Calculated properties

[r2SCAN+rVV10] CsInSb4 (space group Pnma, orthorhombic): density = 5.38 g/cm³, energy above competing phases = -17 meV/atom, cohesive energy = 2.76 eV/atom
[r2SCAN+U] Zn5Ni24FeO30 (space group C2/m, monoclinic): density = 6.77 g/cm³, energy above competing phases = 27 meV/atom
[r²SCAN] InGa5NPAs4 (space group Pmm2): density = 5.351 g/cm³, mean distance to the nearest neighbour = 2.270 Å, lattice constant a = 3.914 Å, lattice constant b = 11.65 Å, lattice constant c = 5.498 Å, mean distance from the As site to its 4 nearest neighbours = 2.470 Å
[revTPSS] Sc4PtGa3 (space group Amm2, orthorhombic): density = 6.40 g/cm³, states at Fermi level = 0.83 per eV per atom
[r²SCAN] Pb8Se3Te2S3 (space group P2/m, monoclinic): density = 7.800 g/cm³, mean distance to the nearest neighbour = 3.056 Å, lattice constant a = 8.760 Å, lattice constant b = 6.236 Å, lattice constant c = 9.785 Å, β of the conventional cell = 116.5 °
[r²SCAN] Cu2MgHfO4 (space group P2/m, monoclinic): density = 6.56 g/cm³, energy above competing phases = 61 meV/atom, cohesive energy = 5.70 eV/atom
[r²SCAN] CoMoN2 (space group P63/mmc): density = 7.96 g/cm³, energy above competing phases = -24 meV/atom, cohesive energy = 5.34 eV/atom
[r2SCAN+rVV10] K4Ag2InAlAs4 (space group I222): density = 4.38 g/cm³, energy above competing phases = 27 meV/atom, cohesive energy = 2.91 eV/atom
[r2SCAN+rVV10] a-Se44Te38As18 (remark: a learned potential made the glass): density = 4.992 g/cm³, Young's modulus = 17.118 GPa, mean coordination = 2.277, mean bond length = 2.566 Å, formation energy = 0.056 eV/atom
[PBEsol] Pt2ZnAl2Si (space group I-42d, tetragonal): density = 8.98 g/cm³, energy above competing phases = 57 meV/atom, states at Fermi level = 0.37 per eV per atom
[PBEsol] Sc5Zr5N4 (space group P-3m1, trigonal): density = 5.42 g/cm³, energy above competing phases = 32 meV/atom, states at Fermi level = 0.51 per eV per atom
[r²SCAN] Sn2Si7Ge (space group Cm, monoclinic): density = 3.662 g/cm³, mean distance to the nearest neighbour = 2.402 Å, lattice constant a = 13.34 Å, lattice constant b = 4.011 Å, lattice constant c = 9.843 Å, β of the conventional cell = 119.3 °